DFT results

Holes in HgCd2O3 [R-3m] was studied in r2SCAN+SOC (remark: The undoped crystal's own electrons and holes change the coefficient by 10 μV/K or more up to 10¹⁹ per cm³ at 600 K and up to 10²⁰ at 900 K, and the second set's often at heavier doping and lower temperature too. Those values, of which some even have their sign reversed, hang on the gap, and on giving electrons and holes the same relaxation time. r2SCAN usually makes a gap too narrow. HSE06 gives these bands a gap of 1.35 eV), where its Seebeck coefficient at 600 K and a carrier concentration of 1e+18 cm⁻³ equals -27 μV/K, its Seebeck coefficient at 600 K and a carrier concentration of 1e+19 cm⁻³ equals 539 μV/K, its Seebeck coefficient at 600 K and a carrier concentration of 1e+20 cm⁻³ equals 398 μV/K and its Seebeck coefficient at 600 K and a carrier concentration of 1e+21 cm⁻³ equals 202 μV/K.